Y4Zn2InAl [R-3m] by DFT (r2SCAN) -> unscreened Drude plasma energy 2.68 eV, minimum Drude plasma frequency over polarization directions 2.41 eV, ħω of the lowest plasmon 12.80 eV, solar absorptance at zero transmittance 45 %, VLT (10 nm film) 20 %, spectral width of the indefinite-permittivity range 0.00 eV
SrBi2Mo4O16 [C2/c, monoclinic] by DFT (r2SCAN) -> average partial charge on strontium by Bader partitioning 1.75 e, average partial charge on bismuth by Bader partitioning 2.13 e, average partial charge on molybdenum by Bader partitioning 2.74 e, average partial charge on oxygen by Bader partitioning -1.06 e
HgZn3S4 [P-43m, cubic] by DFT (r2SCAN) -> largest ω_LO among the polar modes 322 cm-1
Ga(SO4)F [P-1, triclinic] by DFT (r2SCAN) -> phonon free energy at 50 K 91 meV per atom, phonon free energy at 100 K 90 meV per atom, phonon free energy at 200 K 83 meV per atom, phonon free energy at 298 K 69 meV per atom, phonon free energy at 600 K -5 meV per atom, phonon free energy at 1000 K -153 meV per atom